Task: estimate the r²SCAN+rVV10 result for Rb3TaTeSe3 in R3m.
Answer: centre of gravity of the occupied Te 5p states with respect to the top of the valence band -0.96 eV, per-atom electron population of the occupied Se(4p) states 4.8 and centre of gravity of the occupied Se 4p states with respect to the top of the valence band -1.38 eV

Q: What does DFT (r2SCAN) give for LaRuZnGa2 in P4/mmm?
A: The C_abs/V of a small sphere in water (400–700 nm) is 13 μm²/μm³ and the C_abs/V of a small sphere in water (700–1350 nm) is 6.0 μm²/μm³.

Q: What does DFT (r2SCAN) give for Cs2LiBiF6 in Fm-3m?
A: The energy separation ΔE to the next valence band is 1.65 eV.

Task: estimate the DFT (r2SCAN) result for Sc2BC2 in I4/mmm.
Answer: resistivity at 300 K with current parallel to a 30 μΩ·cm and resistivity ρ_c at T = 300 K 12 μΩ·cm

Task: estimate the DFT (r2SCAN) result for Ba6Ca7 in R-3m.
Answer: formation enthalpy -0.01 eV atom⁻¹

Q: What does DFT (r2SCAN) give for the (001) surface of Mg2MnGa3 in Cmcm?
A: The surface energy γ is 0.97 J m-2.

Task: estimate the DFT (r2SCAN) result for the (013) surface of AgSbTeO6 in Imma (remark: may be polar).
Answer: surface energy γ 1.09 J m-2

Task: estimate the DFT (r2SCAN) result for a small hole polaron in La3GaO6 in Cmc21.
Answer: E_trap 0.64 eV, E_t − E_v 1.92 eV and lattice distortion energy 1.28 eV

Task: estimate the r²SCAN+rVV10 result for Fr2KYI6 in Fm-3m.
Answer: per-atom electron population of the occupied K(3p) states 6.0, centre of gravity of the occupied K 3p states with respect to the top of the valence band -12.60 eV, per-atom electron population of the occupied Y(4d) states 1.8, per-atom electron population of the occupied I(5p) states 5.5 and centre of gravity of the occupied I 5p states with respect to the top of the valence band -1.06 eV

Task: estimate the hybrid DFT (HSE06) result for NiAlF5 in Immm.
Answer: maximum absolute site-projected moment within Ni spheres 1.76 μB

Q: What does HSE06 + spin-orbit coupling give for holes in Cd3ZnO4 in Pmn21?
A: The thermoelectric power at 300 K and a carrier density of 1e+18 cm⁻³ is 615 uV/K, the thermoelectric power at 300 K and a carrier density of 1e+19 cm⁻³ is 418 uV/K, the thermoelectric power at 300 K and a carrier density of 1e+20 cm⁻³ is 230 uV/K and the thermoelectric power at 300 K and a carrier density of 1e+21 cm⁻³ is 87 uV/K.

Q: What does r²SCAN+rVV10 give for Mo13N24 in R-3m?
A: The formation enthalpy is -0.51 eV atom⁻¹.